Calculated properties

compound  symmetry  theory  E_coh per atom [eV/atom]  density [g/cm3]  formation energy with SOC [eV/atom]
AmBaCl6  R-3, No. 148  r2SCAN+rVV10  3.86  3.90  -2.299